Simulation summary

Compound	Symmetry	Functional	Remark	Mixing enthalpy with respect to Fm-3m Li2O and Fm-3m Na2O [meV per atom]
ordered Na0.5Li1.5O	Pn-3m	PBEsol	doubtful: the cell and its end members may not have kept one structure	138.9